First-principles data

crystal & symmetry & theory & result \\
\hline
Re$_3$MoC$_2$ & P$\bar{6}$m2, hexagonal & DFT (r2SCAN) & conventional cell volume (Z = 1) 70.08 Å³; volume per atom 11.68 Å³ \\
CaY$_2$Se$_4$ & Fd$\bar{3}$m, cubic & PET-MAD-S 1.6 (machine-learned potential) & conventional cell volume 1722 Å³; number of atoms in the cell 56 \\
Mn$_2$TlS$_4$ & P2/m, monoclinic & DFT (r2SCAN) & conventional cell volume 158.6 Å³; number of atoms in the cell 7 \\
In$_4$AuSr & Pmma, orthorhombic & DFT (r2SCAN) & conventional cell volume (Z = 2) 315.5 Å³; volume per atom 26.29 Å³ \\
BeNbB & P$\bar{6}$m2, hexagonal & DFT (r2SCAN) & conventional cell volume 30.18 Å³; number of atoms in the cell 3; volume per atom 10.06 Å³ \\
In$_7$Sc & Fm$\bar{3}$m, cubic & DFT (r2SCAN) & conventional cell volume 788.5 Å³; number of formula units Z 4 \\
AuSc$_2$Hf & P4/mmm, tetragonal & BEEF-vdW & conventional cell volume 86.22 Å³; number of formula units Z 1 \\
AlCoY$_2$ & Pnma, orthorhombic & DFT (r2SCAN) & conventional cell volume (16 atoms) 366.2 Å³ \\
tetragonal iron telluride & - & PBE+U & conventional cell volume (Z = 2) 131.4 Å³ \\
SnZrPb$_2$O$_6$ & Amm2, orthorhombic & PET-OMat-S (machine-learned potential) & conventional cell volume (Z = 2) 293.7 Å³ \\
MnPbF$_6$ & R$\bar{3}$, rhombohedral & DFT (r2SCAN) & conventional cell volume (hexagonal axes, Z = 3) 348.9 Å³ \\
AgCs$_2$Fr$_3$SbP & R3m, rhombohedral & PET-MAD-S 1.6 (machine-learned potential) & conventional cell volume (hexagonal axes) 1063 Å³; number of formula units Z 3 \\
GaZnPtLa & R3m, rhombohedral & DFT (PBEsol) & conventional cell volume (hexagonal axes, 12 atoms) 251.0 Å³; volume per atom 20.91 Å³ \\
Cr2Rh5 & C2/c & DFT (r2SCAN) & conventional cell volume 379.4 Å³; number of atoms in the cell 28 \\
galena (lead sulfide) & - & DFT (PBE) & conventional cell volume (Z = 4) 216.3 Å³; volume per atom 27.04 Å³ \\
GaRh$_4$Mn$_2$Ge & R$\bar{3}$m, rhombohedral & DFT (r2SCAN) & conventional cell volume (hexagonal axes) 327.8 Å³; number of atoms in the cell 24; volume per atom 13.66 Å³ \\